First-principles data

We ran r2SCAN meta-GGA on Ag3 Au1 Ba2 Zn4 (P-4m2, no. 115) and found that its bulk modulus is 54 GPa.

We ran r²SCAN+rVV10 on Bi1 Ge2 Sr2 (P4/mbm, no. 127) and found that its quadrupole coupling size (Ge) is 48.0 MHz, its highest NQR line (Ge) is 7.87 MHz, its field gradient Vzz (Bi) is -87.3 ×10²¹ V/m², its field gradient's asymmetry (Bi) is 0.00, its quadrupole coupling size (Bi) is 891 MHz and its highest NQR line (Bi) is 148 MHz.

We ran r²SCAN+rVV10 on AuBS2 (C2/c) and found that its hole mass (along c) is 0.45 m_e, its hole mass (normal to the bc plane) is 0.72 m_e and its hole mass (along b) is 1.4 m_e.

We ran r2SCAN meta-GGA on a F1 H1 Mg1 O1(100) slab (Pnma, no. 62) (O-terminated, with H beneath) and found that its empty surface states below conduction bottom is 0.36 eV and its tensile surface stress averaged over directions is 0.5 N/m.